First-principles data

According to PBEsol, MnAg2GeSe4 in I-42m, No. 121 (remark: another spin order may be lower) has a total spin moment of 4.90 μB per formula unit.

At the r2SCAN+rVV10 level, CoBi2Te5 in C2, No. 5 shows a total spin moment per formula unit of 0.00 μB.

According to LDA, V2CuSe4 in Fd-3m, No. 227 (remark: not the ground state) has a total magnetic moment of 2.86 μB per formula unit.

At the r2SCAN+U level, TlCoCl3 in P63/mmc shows a net magnetic moment per f.u. of 0.00 μ_B.

At the r²SCAN level, Mn2SiB2 in P63/mmc, No. 194 shows a total spin moment of 0.00 μB per formula unit.

At the r²SCAN level, Ta3C2 in P63/mmc, No. 194 shows a net magnetic moment of 0.00 μB/formula unit.

At the r²SCAN level, CoNdSi2 in Cmcm, No. 63 (remark: 4f moments left out) shows a net magnetic moment of 0.00 μB/formula unit.

At the r2SCAN+U level, Co3AsO6 in R3, No. 146 shows a net magnetic moment per f.u. of 0.00 μ_B.